Calculated properties

* CaTa₂O₆ (calcium tantalum oxide) (Pnma): r2SCAN specific heat c at T = 300 K 0.347 J g⁻¹ K⁻¹
* monoclinic GaAlO₃ (C2/m): r2SCAN specific heat c at T = 300 K 0.595 J g⁻¹ K⁻¹